DFT results

- TiO5Se [P21/c, No. 14]: r²SCAN+rVV10 volume of the conventional unit cell 359.8 Å³, number of formula units Z 4
- Zn3HgSTe3 [R3m, No. 160]: MACE-MPA-0 (machine-learned potential) cell volume (hexagonal axes) 698.3 Å³, number of atoms in the cell 24
- ZnTe: GGA-PBE unit-cell volume (8 atoms) 235.8 Å³
- Sn4PdFe6 [R-3m, No. 166]: GGA-PBEsol cell volume V (hexagonal axes) 494.5 Å³, number of formula units Z 3
- ScAlN2 [R-3m]: GGA-PBEsol conventional cell volume (hexagonal axes, 12 atoms) 116.7 Å³
- LiBO2 [P21/c, No. 14]: optB86b-vdW cell volume V (16 atoms) 147.7 Å³, volume per atom 9.230 Å³
- AuV [P21/m, No. 11]: PET-OMat-S (machine-learned potential) conventional cell volume 63.23 Å³, number of formula units Z 2
- CsCl-type AlCo: GGA-PBE cell volume V (2 atoms) 23.23 Å³
- PbSbO2I [Cmcm, No. 63]: HSE06 hybrid DFT unit cell volume (Z = 4) 443.5 Å³, volume per atom 22.17 Å³
- C4H12I4N2 [P-1, No. 2]: vdW-DF-cx cell volume V (Z = 1) 312.0 Å³
- Li2GeSe3 [Imm2, No. 44]: BLYP volume of the conventional unit cell (Z = 2) 306.2 Å³
- Ta3V [Cmmm]: r2SCAN meta-GGA cell volume V (8 atoms) 136.6 Å³, volume per atom 17.08 Å³